First-principles data

## calcium magnesium nitride (CaMg2N2) [P-3m1, no. 164]
r2SCAN meta-GGA results
Fröhlich coupling constant α for electrons: 0.943
polaron binding energy E_pol (electron): 63 meV
electron effective mass including polaronic renormalisation: 0.30 m0
hole Fröhlich coupling constant: 2.07
hole-polaron binding energy Eb: 139 meV
effective LO phonon energy ħω_LO: 66 meV